BiAgTl2Cl6 [P2_1/c] by r²SCAN+rVV10 → Tl-site Vzz -3.08 ×10²¹ V/m², Tl-site field-gradient asymmetry parameter 0.39, Ag-site Vzz 1.42 ×10²¹ V/m², Ag-site field-gradient asymmetry parameter 0.81, Bi-site Vzz 1.12 ×10²¹ V/m², Bi-site field-gradient asymmetry parameter 0.87
InFe8Zr3 [R3m] by r2SCAN → In-site Vzz 0.58 ×10²¹ V/m², In-site field-gradient asymmetry parameter 0.00, absolute value of the nuclear quadrupole coupling constant of indium 10.8 MHz, position of the highest-frequency peak in the indium NQR spectrum 1.80 MHz
AgPd3Sr2Ge4 [P-4m2] by r2SCAN → Sr-site Vzz 1.53 ×10²¹ V/m², Sr-site field-gradient asymmetry parameter 0.40, absolute value of the nuclear quadrupole coupling constant of strontium 11.2 MHz, position of the highest-frequency peak in the strontium NQR spectrum 1.85 MHz, Ag-site Vzz 3.47 ×10²¹ V/m², Ag-site field-gradient asymmetry parameter 0.00
Mo2W5V5 [C2/m] by r2SCAN → Mo-site Vzz 0.74 ×10²¹ V/m², Mo-site field-gradient asymmetry parameter 0.22, absolute value of the nuclear quadrupole coupling constant of molybdenum 0.392 MHz, position of the highest-frequency peak in the molybdenum NQR spectrum 0.116 MHz
C28H12F2I2N4S12 [P-1] by r²SCAN+rVV10 → I-site Vzz 129 ×10²¹ V/m², I-site field-gradient asymmetry parameter 0.04, absolute value of the nuclear quadrupole coupling constant of iodine 2152 MHz, position of the highest-frequency peak in the iodine NQR spectrum 645 MHz, F-site Vzz 27.5 ×10²¹ V/m², F-site field-gradient asymmetry parameter 0.14
PaGdBa2O6 [Fm-3m] by r2SCAN → Ba-site Vzz 0.00 ×10²¹ V/m², Gd-site Vzz 0.00 ×10²¹ V/m², Pa-site Vzz 0.00 ×10²¹ V/m², O-site Vzz -2.90 ×10²¹ V/m², O-site field-gradient asymmetry parameter 0.00, absolute value of the nuclear quadrupole coupling constant of oxygen 1.80 MHz
C6H4F2 [P2_1/c] by r²SCAN+rVV10 → F-site Vzz 27.4 ×10²¹ V/m², F-site field-gradient asymmetry parameter 0.17
Sn5Ni5NbTi4 [R3m] by r2SCAN → Nb-site Vzz -1.76 ×10²¹ V/m², Nb-site field-gradient asymmetry parameter 0.00, absolute value of the nuclear quadrupole coupling constant of niobium 13.6 MHz, position of the highest-frequency peak in the niobium NQR spectrum 2.27 MHz
AuPO4 [I-4] by r2SCAN → P-site Vzz 0.29 ×10²¹ V/m², P-site field-gradient asymmetry parameter 0.00, O-site Vzz 13.5 ×10²¹ V/m², O-site field-gradient asymmetry parameter 0.73, absolute value of the nuclear quadrupole coupling constant of oxygen 8.36 MHz, position of the highest-frequency peak in the oxygen NQR spectrum 2.31 MHz
ZnCs4H6 [Cm] by r²SCAN+rVV10 → Zn-site Vzz -1.26 ×10²¹ V/m², Zn-site field-gradient asymmetry parameter 0.40, absolute value of the nuclear quadrupole coupling constant of zinc 3.71 MHz, position of the highest-frequency peak in the zinc NQR spectrum 1.08 MHz
SrP4 [P2_1/c] by r²SCAN+rVV10 → Sr-site Vzz 8.18 ×10²¹ V/m², Sr-site field-gradient asymmetry parameter 0.64, absolute value of the nuclear quadrupole coupling constant of strontium 60.3 MHz, position of the highest-frequency peak in the strontium NQR spectrum 9.71 MHz
ScHf3N2 [P-3m1] by r2SCAN → Sc-site Vzz -0.21 ×10²¹ V/m², Sc-site field-gradient asymmetry parameter 0.00, absolute value of the nuclear quadrupole coupling constant of scandium 1.10 MHz, position of the highest-frequency peak in the scandium NQR spectrum 0.236 MHz, Hf-site Vzz -2.40 ×10²¹ V/m², Hf-site field-gradient asymmetry parameter 0.81
Mg2AgCs2F7 [I4/mmm] by r2SCAN → Cs-site Vzz 6.07 ×10²¹ V/m², Cs-site field-gradient asymmetry parameter 0.00, absolute value of the nuclear quadrupole coupling constant of cesium 0.504 MHz, position of the highest-frequency peak in the cesium NQR spectrum 0.108 MHz, Ag-site Vzz -0.051 ×10²¹ V/m², Ag-site field-gradient asymmetry parameter 0.00
BiGaCa2As [P2_1/m] by r²SCAN+rVV10 → Ga-site Vzz -4.98 ×10²¹ V/m², Ga-site field-gradient asymmetry parameter 0.22, absolute value of the nuclear quadrupole coupling constant of gallium 20.6 MHz, position of the highest-frequency peak in the gallium NQR spectrum 10.4 MHz, Bi-site Vzz -35.6 ×10²¹ V/m², Bi-site field-gradient asymmetry parameter 0.25
zircon-type ScPO4 by r2SCAN → O-site Vzz 8.83 ×10²¹ V/m², O-site field-gradient asymmetry parameter 0.31, absolute value of the nuclear quadrupole coupling constant of oxygen 5.46 MHz, position of the highest-frequency peak in the oxygen NQR spectrum 1.61 MHz
BaTe3 [Pmm2] by r²SCAN+rVV10 → Ba-site Vzz -2.11 ×10²¹ V/m², Ba-site field-gradient asymmetry parameter 0.90, absolute value of the nuclear quadrupole coupling constant of barium 12.0 MHz, position of the highest-frequency peak in the barium NQR spectrum 6.78 MHz
AlAgZr2 [Pmmm] by r2SCAN → Zr-site Vzz -5.55 ×10²¹ V/m², Zr-site field-gradient asymmetry parameter 0.64, absolute value of the nuclear quadrupole coupling constant of zirconium 23.6 MHz, position of the highest-frequency peak in the zirconium NQR spectrum 6.62 MHz, Ag-site Vzz -5.12 ×10²¹ V/m², Ag-site field-gradient asymmetry parameter 0.61
MoTa3SeS7 [R3m] by r²SCAN+rVV10 → Mo-site Vzz -7.71 ×10²¹ V/m², Mo-site field-gradient asymmetry parameter 0.00, absolute value of the nuclear quadrupole coupling constant of molybdenum 4.10 MHz, position of the highest-frequency peak in the molybdenum NQR spectrum 1.23 MHz, Se-site Vzz -11.6 ×10²¹ V/m², Se-site field-gradient asymmetry parameter 0.00
Al5Ga4Ag [C2/m] by r2SCAN → Ag-site Vzz -1.39 ×10²¹ V/m², Ag-site field-gradient asymmetry parameter 0.03
RhNi4Fe [P6/mmm] by r2SCAN → Rh-site Vzz -0.34 ×10²¹ V/m², Rh-site field-gradient asymmetry parameter 0.00
AuSrBaGe3 [Fmmm] by r2SCAN → Ba-site Vzz -2.55 ×10²¹ V/m², Ba-site field-gradient asymmetry parameter 0.88, absolute value of the nuclear quadrupole coupling constant of barium 14.5 MHz, position of the highest-frequency peak in the barium NQR spectrum 8.15 MHz, Sr-site Vzz 0.42 ×10²¹ V/m²
Tl6SeBr2Cl2 [C2/m] by r²SCAN+rVV10 → Se-site Vzz 9.01 ×10²¹ V/m², Se-site field-gradient asymmetry parameter 0.20, Br-site Vzz -3.46 ×10²¹ V/m², Br-site field-gradient asymmetry parameter 0.63, absolute value of the nuclear quadrupole coupling constant of bromine 25.8 MHz, position of the highest-frequency peak in the bromine NQR spectrum 13.7 MHz
KRh(SO4)2 [C2/m] by r2SCAN → K-site Vzz -2.32 ×10²¹ V/m², K-site field-gradient asymmetry parameter 0.23, absolute value of the nuclear quadrupole coupling constant of potassium 3.39 MHz, position of the highest-frequency peak in the potassium NQR spectrum 1.71 MHz, Rh-site Vzz 1.80 ×10²¹ V/m², Rh-site field-gradient asymmetry parameter 0.41
Al3Nb2Zr4C3 [C2/c] by r2SCAN → Nb-site Vzz 3.34 ×10²¹ V/m², Nb-site field-gradient asymmetry parameter 0.38, absolute value of the nuclear quadrupole coupling constant of niobium 25.8 MHz, position of the highest-frequency peak in the niobium NQR spectrum 4.25 MHz